We ran DFT (PBEsol) on Mg4Se2STe [I-42m] and found that its cell volume V (16 atoms) is 428.4 Å³.
When ordered Ba<sub>0.5</sub>Ca<sub>0.5</sub>Mg<sub>3</sub>La<sub>2</sub> [I4/mmm] is calculated with MS0, the cell volume V is 784.6 Å³, the number of atoms in the cell is 24 and the volume per atom is 32.69 Å³.
We ran PET-OMat-S (machine-learned potential) on MgHfOs<sub>2</sub>C<sub>4</sub> [P4mm] and found that its cell volume V (Z = 1) is 97.42 Å³ and its volume per atom is 12.18 Å³.
We ran vdW-DF on alpha-Al<sub>2</sub>O<sub>3</sub> and found that its cell volume V (hexagonal axes, Z = 6) is 268.7 Å³ and its volume per atom is 8.956 Å³.
When KBr [Pm-3m] is calculated with DFT (PBE), the cell volume V (2 atoms) is 65.24 Å³.
When NaVNiAs<sub>2</sub> [I-4m2] is calculated with DFT (PBEsol), the cell volume V is 176.1 Å³ and the number of formula units Z is 2.
When TaW [Cmmm] is calculated with DFT (PBEsol), the cell volume V is 66.08 Å³ and the number of formula units Z is 2.
We ran r2SCAN+U on MnV<sub>5</sub>(PO<sub>4</sub>)<sub>6</sub> [P1] and found that its cell volume V (Z = 1) is 430.9 Å³ and its volume per atom is 11.97 Å³.
We ran r2SCAN meta-GGA on ZrGe<sub>3</sub> [Pmma] and found that its cell volume V is 1546 Å³ and its number of atoms in the cell is 80.
When Na<sub>6</sub>CTe [P-6m2] is calculated with DFT (PBEsol), the cell volume V (Z = 1) is 200.1 Å³.
When BaYPt4 [F-43m] is calculated with r2SCAN-L, the cell volume V is 486.8 Å³ and the number of formula units Z is 4.
When YRhSn [Pnma] is calculated with r2SCAN meta-GGA, the cell volume V (12 atoms) is 253.9 Å³ and the volume per atom is 21.16 Å³.
When GeBi<sub>2</sub>S<sub>2</sub>Te<sub>2</sub> [R-3m] is calculated with rev-vdW-DF2, the cell volume V (hexagonal axes, Z = 3) is 568.8 Å³.
When NiPdZn<sub>10</sub> [Imm2] is calculated with SevenNet-l3i5 (machine-learned potential), the cell volume V is 341.5 Å³ and the number of atoms in the cell is 24.
When LuScCF<sub>2</sub> [C2/m] is calculated with PET-MAD-S 1.6+D3(BJ) (machine-learned potential), the cell volume V is 256.6 Å³, the number of atoms in the cell is 20 and the volume per atom is 12.83 Å³.
When NbWSe<sub>5</sub> [P2<sub>1</sub>/m] is calculated with r2SCAN+rVV10, the cell volume V (14 atoms) is 308.1 Å³.